DFT results

| compound | space group | method | result |
|---|---|---|---|
| La2Ni2Ga | P4/mbm | PET-OMat-S (machine-learned potential) | cell volume V 212.4 Å³; number of formula units Z 2; volume per atom 21.24 Å³ |
| Cs2RbGaF6 | Fm-3m | TM | cell volume V (40 atoms) 756.5 Å³ |
| NiC2N2Se2 | C2/m | BEEF-vdW | cell volume V 271.5 Å³; number of atoms in the cell 14 |
| CaAg4P2 | Cmmm | LDA | cell volume V 240.1 Å³; number of atoms in the cell 14 |
| cubic Ba2BiTaO6 | - | r2SCAN+D3(BJ)-ATM | cell volume V 633.2 Å³; number of formula units Z 4 |
| Ta3MnFe8 | R3m | r²SCAN | cell volume V (hexagonal axes) 475.6 Å³; number of formula units Z 3 |
| Sr2BiI | R-3m | SevenNet-0 (machine-learned potential) | cell volume V (hexagonal axes, 12 atoms) 489.6 Å³ |
| CuFeCl4 | P-42c | r2SCAN+U+rVV10 | cell volume V 281.8 Å³; number of formula units Z 2 |